Calculated properties

yttrium bismuth oxide (YBi15O24) (P1, No. 1) was studied in r²SCANh, where its unit cell volume equals 704.0 Å³ and its number of atoms in the cell equals 40.

Within r²SCAN, sodium aluminum iodide (NaAlI4) (I-4, No. 82) is found to have a unit-cell volume (Z = 2) of 568.7 Å³.